Simulation summary

[PET-OMat-S (machine-learned potential)] WRuN₂ (space group Pmm2, no. 25): unit cell volume = 44.39 Å³, number of atoms in the cell = 4, volume per atom = 11.10 Å³
[r2SCAN+rVV10] Cu₂As (space group P4/nmm, no. 129): volume of the unit cell = 82.74 Å³, number of atoms in the cell = 6, volume per atom = 13.79 Å³